compound, symmetry, theory, result
Mo1 O6 Sr3, "P2_1/c, monoclinic", DFT (r2SCAN), cell volume V (Z = 2) 293.8 Å³
AuTe2Cl, Cmcm, r²SCAN+D4, unit-cell volume 464.8 Å³; number of formula units Z 4
Mn3 P4 Sr2, "Ibam, orthorhombic", DFT (PBE), volume of the unit cell (36 atoms) 677.5 Å³
Cl2 I1 Mg3 N1, "Pm, monoclinic", DFT (r2SCAN), cell volume (Z = 1) 165.1 Å³; volume per atom 23.58 Å³
Bi1 O2 Zr2, "P-3m1, trigonal", r²SCAN+rVV10, unit cell volume (5 atoms) 83.80 Å³
ordered Ba0.5Sr0.5ZrO3, "Imm2, orthorhombic", DFT (PBEsol), cell volume V 284.7 Å³; number of atoms in the cell 20
ZnSnAsP, I212121, PBEsol+U, volume of the unit cell (Z = 4) 374.0 Å³
In2Te3, R-3m, PBE+D3(BJ), "unit cell volume (hexagonal axes, Z = 3) 447.2 Å³"
CsInBr2, C2/c, DFT (r2SCAN), conventional cell volume 677.0 Å³; number of atoms in the cell 16; volume per atom 42.31 Å³
Ga1 Pd2 Zr1, "Fm-3m, cubic", RPBE, unit cell volume (Z = 4) 275.7 Å³; volume per atom 17.23 Å³
Al2 Cd1 Te4, "Fd-3m, cubic", DFT (PBE), unit cell volume 1685 Å³; number of atoms in the cell 56; volume per atom 30.08 Å³
O6 Sn1 Sr2 Ti1, "P4/mmm, tetragonal", DFT (r2SCAN), unit-cell volume 127.4 Å³; number of formula units Z 1